At the rev-vdW-DF2 level, Ga2AlBN4 (P-6m2, No. 187) shows a unit cell volume (Z = 1) of 113.5 Å³. According to r²SCAN, Li8Sb2Po (Immm, No. 71) has a unit cell volume (Z = 2) of 433.6 Å³. According to PET-OMat-S (machine-learned potential), Na2SrSnI6 (R3, No. 146) has a unit cell volume (hexagonal axes, 30 atoms) of 1283 Å³. At the GGA-PBEsol level, Hf4TaMo3Nb4 (I4mm) shows a unit cell volume (24 atoms) of 433.9 Å³ and a volume per atom of 18.08 Å³. At the r²SCAN level, Y2RuAg (Fm-3m, No. 225) shows a unit cell volume (Z = 4) of 342.2 Å³. At the LDA level, AlB3P2Sb2 (Cmm2, No. 35) shows a unit cell volume of 262.6 Å³ and a number of formula units Z of 2. According to PET-OMat-S (machine-learned potential), Rh2CuGe (P4/mmm) has a unit cell volume of 54.16 Å³ and a number of formula units Z of 1. According to SCAN, Na2SiO3 (Cmc21, No. 36) has a unit cell volume of 301.0 Å³ and a number of formula units Z of 4. At the rVV10 level, CrMoS4Cl (P4/nmm, No. 129) shows a unit cell volume (14 atoms) of 346.6 Å³. At the r²SCAN level, La2Au3In5 (Cmc21, No. 36) shows a unit cell volume (40 atoms) of 960.4 Å³. According to r²SCAN, YRu2IrB (P4/mmm) has a unit cell volume (Z = 1) of 73.10 Å³ and a volume per atom of 14.62 Å³. According to r²SCAN, Pa3Ge7Si2 (P4/mmm, No. 123) has a unit cell volume (12 atoms) of 226.0 Å³. At the HSE level, Ru2Al (P-3m1, No. 164) (remark: not the ground state) shows a unit cell volume of 80.97 Å³ and a number of atoms in the cell of 6. At the GGA-PBEsol level, MgZn7Ge4 (P-43m, No. 215) shows a unit cell volume of 214.8 Å³, a number of formula units Z of 1 and a volume per atom of 17.90 Å³. According to PET-OMAD-S+D3(BJ) (machine-learned potential), C38H40Cl6N6O2S2 (P-1, No. 2) has a unit cell volume of 970.2 Å³, a number of atoms in the cell of 94 and a volume per atom of 10.32 Å³. According to HSE, Hf3Zr3GeSi2 (P-62m, No. 189) has a unit cell volume (9 atoms) of 175.8 Å³. According to r²SCAN, NaCuMnSe2 (P4/nmm, No. 129) has a unit cell volume (Z = 2) of 226.8 Å³. At the PBE+D4 level, ordered Ga0.5Al0.5N (Pmc21, No. 26) shows a unit cell volume (8 atoms) of 87.08 Å³. At the r²SCAN+U level, CuAl3O6 (C2) shows a unit cell volume of 350.0 Å³ and a number of atoms in the cell of 40. According to SevenNet-l3i5 (machine-learned potential), ZrV3Si2Ge2 (Pm) has a unit cell volume of 120.8 Å³ and a number of atoms in the cell of 8. According to GGA-PBE, NaTl-type LiZn has a unit cell volume of 226.5 Å³ and a number of atoms in the cell of 16. According to PET-MAD-S 1.6 (machine-learned potential), CdIn2S4 (I-42m, No. 121) has a unit cell volume (Z = 2) of 363.4 Å³ and a volume per atom of 25.96 Å³. At the LDA level, L12 LuGa3 shows a unit cell volume of 68.42 Å³, a number of atoms in the cell of 4 and a volume per atom of 17.10 Å³. At the rMS-RPBEl level, CaPbTe2 (R-3m, No. 166) shows a unit cell volume (hexagonal axes) of 416.1 Å³ and a number of formula units Z of 3. According to r²SCAN, LaSeF (P63/mmc, No. 194) has a unit cell volume of 127.0 Å³ and a number of formula units Z of 2. According to HSE, TiWTaC3 (P3m1, No. 156) has a unit cell volume (Z = 1) of 62.31 Å³ and a volume per atom of 10.38 Å³. At the rVV10 level, 1T-NbSe2 shows a unit cell volume of 68.05 Å³ and a number of formula units Z of 1. According to r²SCAN, TiMnGe (Pnma) has a unit cell volume of 181.4 Å³ and a number of formula units Z of 4. At the HSEsol level, Ca3PbBr8 (P63mc, No. 186) shows a unit cell volume of 841.0 Å³, a number of formula units Z of 2 and a volume per atom of 35.04 Å³. At the r²SCAN+D3 level, cubic Ba2YTaO6 shows a unit cell volume of 600.4 Å³ and a number of atoms in the cell of 40. At the r²SCAN level, MnAg3 (I4/mmm) shows a unit cell volume of 270.7 Å³, a number of formula units Z of 4 and a volume per atom of 16.92 Å³. According to LDA, Mg5Se2Te3 (R-3m) has a unit cell volume (hexagonal axes, 30 atoms) of 686.8 Å³.